Calculated properties

* Fe3VO6 (space group R3, No. 146), start: r²SCAN: G0W0@r2SCAN energy separation between spin-up and spin-down conduction band edges from one-shot GW on r2SCAN 0.42 eV, VBM spin splitting from G0W0 with an r2SCAN starting point 1.60 eV
* MnFeO2 (space group C2/m), start: r²SCAN: G0W0@r2SCAN energy separation between spin-up and spin-down conduction band edges from one-shot GW on r2SCAN 0.00 eV, VBM spin splitting from G0W0 with an r2SCAN starting point 0.00 eV